Simulation summary

orthorhombic ordered Ta0.75Nb0.25S2 in Imm2, No. 44
functional: rev-vdW-DF2
average DOS within approximately ±0.4 eV of the Fermi level: 0.656 states/eV per atom
E_mix (ref. TaS2 and NbS2, both P63/mmc): -0.868 meV atom⁻¹

tetragonal InMg9Sn2 in P4/mmm, No. 123
functional: optB86b-vdW
remark: doubtful
average DOS within approximately ±0.4 eV of the Fermi level: 0.363 states/eV per atom

tetragonal NbSiTa in I4/mmm, No. 139
functional: HSE06
average DOS within approximately ±0.4 eV of the Fermi level: 0.394 states/eV per atom

cubic Mg3Y in Pm-3m, No. 221, neutral V_Y, 32-site supercell
functional: PBEsol
remark: doubtful
average DOS within approximately ±0.4 eV of the Fermi level: 0.811 states/eV per atom

Mo7Co6 in R-3m, +4.5% uniaxial strain along [1-100]
functional: r2SCAN
average DOS within approximately ±0.4 eV of the Fermi level: 0.983 states/eV per atom
total energy per atom referenced to zero strain: 23.30 meV atom⁻¹
longitudinal stress in uniaxial tension (+) or compression (−): 13.42 GPa

tetragonal Co2ZnZr in P4/mmm, No. 123, Cd_Zn, site fraction 1/8
functional: PBEsol
average DOS within approximately ±0.4 eV of the Fermi level: 0.340 states/eV per atom

rhombohedral Ta12V in R-3m, No. 166, neutral Vac_Ta (16-fold site), 52-site supercell
functional: SCAN+rVV10
average DOS within approximately ±0.4 eV of the Fermi level: 0.979 states/eV per atom

trigonal dipalladium silicide (Pd2Si) in P31m, No. 157, Li_Pd (4-fold site), site fraction 1/18
functional: r2SCAN
average DOS within approximately ±0.4 eV of the Fermi level: 0.183 states/eV per atom

tetragonal Rh4SbSn3Sr2 in P-4m2, No. 115, neutral V_Rh (site 1 of 3), 30-site supercell
functional: r2SCAN+SOC
average DOS within approximately ±0.4 eV of the Fermi level: 0.511 states/eV per atom

tetragonal ordered Hf0.75Zr0.25GeSb in I4mm, No. 107, at a pressure of 4 GPa
functional: AM05
average DOS within approximately ±0.4 eV of the Fermi level: 0.322 states/eV per atom

ZrNiGe in P4/nmm, Bi substituting for Ge, 1 in 8
functional: r2SCAN
average DOS within approximately ±0.4 eV of the Fermi level: 0.538 states/eV per atom

Ca2Ir2GaSi in P4mm
functional: OFR2
average DOS within approximately ±0.4 eV of the Fermi level: 0.404 states/eV per atom

tetragonal P2Pd7Sc in I4/mmm, No. 139
functional: PBEsol
average DOS within approximately ±0.4 eV of the Fermi level: 0.362 states/eV per atom

rhombohedral Ca4In3Mg in R-3m, No. 166
functional: rMS-RPBEl
average DOS within approximately ±0.4 eV of the Fermi level: 0.487 states/eV per atom

La2Zn5Al3 in P-4m2, neutral C interstitial, 30-atom cell
functional: N12
average DOS within approximately ±0.4 eV of the Fermi level: 0.452 states/eV per atom

orthorhombic iron monoboride (FeB) in Cmcm, No. 63, Zn_Fe, site fraction 1/12
functional: PBEsol
average DOS within approximately ±0.4 eV of the Fermi level: 0.690 states/eV per atom
spin polarization near E_F: -40.80 %
total magnetic moment per cell: 9.088 Bohr magnetons
maximum site-projected spin moment: 1.075 Bohr magnetons

tetragonal BiY5Zn2 in I4/mcm, No. 140, neutral Zn_Y (14-fold site), 32-site supercell
functional: PBEsol
average DOS within approximately ±0.4 eV of the Fermi level: 0.849 states/eV per atom

PdSe2 in Pa-3, at 4 GPa
functional: SG4
average DOS within approximately ±0.4 eV of the Fermi level: 0.544 states/eV per atom

trigonal Al2NiTi in P3m1, No. 156, Zn_Ni, site fraction 1/9
functional: PBEsol
average DOS within approximately ±0.4 eV of the Fermi level: 0.702 states/eV per atom

cubic BiSbZr6 in Pm-3, No. 200, neutral Bi_i, 32-site supercell
functional: LDA
average DOS within approximately ±0.4 eV of the Fermi level: 1.079 states/eV per atom

monoclinic ordered V5In0.5Ga0.5 in C2/m, No. 12
functional: optB86b-vdW
average DOS within approximately ±0.4 eV of the Fermi level: 1.013 states/eV per atom

trigonal C6CrMo3Ta2 in P3m1, No. 156, neutral V_Mo (site 2 of 3), 48-site supercell
functional: HSE06
average DOS within approximately ±0.4 eV of the Fermi level: 0.340 states/eV per atom

Ni4Au2CuAgPb8 in C2/m, at 3 GPa
functional: LDA
average DOS within approximately ±0.4 eV of the Fermi level: 0.533 states/eV per atom

tetragonal Ca4LaSe5 in I4/mmm, No. 139
functional: r2SCAN+SOC
average DOS within approximately ±0.4 eV of the Fermi level: 0.189 states/eV per atom

hexagonal molybdenum monoarsenide (MoAs) in P-6m2, No. 187
functional: TM
average DOS within approximately ±0.4 eV of the Fermi level: 0.462 states/eV per atom

FeCoSn4 in I422, neutral Sn-on-Fe antisite, 24-atom cell
functional: vdW-DF-cx
average DOS within approximately ±0.4 eV of the Fermi level: 0.751 states/eV per atom
spin polarization near E_F: -22.28 %
maximum site-projected spin moment: 1.913 Bohr magnetons

tetragonal dimanganese phosphide (Mn2P) in I4/mcm, No. 140
functional: PBEsol
average DOS within approximately ±0.4 eV of the Fermi level: 1.258 states/eV per atom

tetragonal Ni12Zr in I4/mmm, No. 139
functional: r2SCAN
average DOS within approximately ±0.4 eV of the Fermi level: 1.219 states/eV per atom
spin polarization near E_F: -64.19 %
maximum site-projected spin moment: 0.605 Bohr magnetons

Ba4SbP in Cmcm
functional: TM
remark: doubtful
average DOS within approximately ±0.4 eV of the Fermi level: 0.602 states/eV per atom

orthorhombic AgMgPdPt in Pmmm, No. 47
functional: MS1
average DOS within approximately ±0.4 eV of the Fermi level: 0.452 states/eV per atom

A15 Cr3Ir, Sn_Ir, 12.5% Sn doping
functional: HSE12
average DOS within approximately ±0.4 eV of the Fermi level: 0.590 states/eV per atom

tetragonal BaO6SrTaZr in P4/nmm, No. 129, under +0.75% shear between [001] and [110]
functional: PBEsol
average DOS within approximately ±0.4 eV of the Fermi level: 0.189 states/eV per atom
total energy per atom referenced to zero strain: 0.163 meV atom⁻¹
shear stress τ: 0.496 GPa